Calculated properties

1. FeB-type titanium monosilicide: PET-OMAD-S (machine-learned potential) conventional cell volume (Z = 4) 116.0 Å³